First-principles data

Ga$_2$TeS$_4$ (I4/m), Ga 2p, reference: gallium, in space group 64
functional: DFT (r2SCAN)
binding energy relative to the valence band maximum: 1116.88 eV
ΔBE: 0.48 eV
ΔBE (initial-state contribution): -0.48 eV
relaxation contribution to the binding energy shift: 0.96 eV

Sn$_3$NaAs$_3$ (Pmc2$_1$)
functional: r2SCAN+rVV10
E$_{form}$: -0.26 eV per atom